Calculated properties

Formula, Functional, Remark, Seebeck coefficient at 300 K [μV K⁻¹]
"amorphous tungsten-zinc-aluminum alloy (49 at.% W, 29 at.% Zn and 22 at.% Al)", r2SCAN, a learned potential made the glass; some cells are partly ordered; not converged, -1.8
"amorphous tungsten-niobium-boron alloy (57 at.% W, 12 at.% Nb and 31 at.% B)", r2SCAN, a learned potential made the glass; not converged, -2.1
amorphous Ti50Cu50, r2SCAN, a learned potential made the glass; not converged, 1.5